DFT results

compound	symmetry	method	conventional cell volume (Z = 4) [Å³]
Sn3GePb3	Cm	DFT-PBEsol	988.2
K3Cu3Se2S	Cmcm	r²SCAN+rVV10	818.3